Simulation summary

compound; space group; method; static dielectric constant
BaSr₂Bi₂; P3̄m1; r²SCAN and r²SCAN+rVV10; 13.9